DFT results

Mg5SeS4 [No. 166] | r2SCAN | shear modulus 55 GPa | Young's modulus 133 GPa
La2NiScS5 [No. 36] | r2SCAN | shear modulus 40.5 GPa | Young's modulus 104 GPa | Poisson ratio 0.29 | density 4.78 g/cm³ | hydrostatic bulk modulus 81.8 GPa | universal anisotropy index 0.25